DFT results

Within r2SCAN, Ho$_3$ReO$_7$ (C222$_1$) is found to have a mean Bader charge (Ho) of 2.21 e, a mean Bader charge (Re) of 2.59 e and a mean Bader charge (O) of -1.32 e.

Within r2SCAN+rVV10, Bi$_4$In$_9$Ga$_3$S$_{24}$ (Pm) is found to have a mean Bader charge (Bi) of 1.36 e, a mean Bader charge (In) of 1.43 e, a mean Bader charge (Ga) of 1.32 e and a mean Bader charge (S) of -0.93 e.

Sc$_2$CoZn (P4/mmm) was studied in r2SCAN, where its mean Bader charge (Sc) equals 1.44 e, its mean Bader charge (Co) equals -1.63 e and its mean Bader charge (Zn) equals -1.25 e.

SrLaPt2 (Amm2) was studied in r2SCAN, where its mean Bader charge (Sr) equals 1.34 e, its mean Bader charge (La) equals 1.54 e and its mean Bader charge (Pt) equals -1.44 e.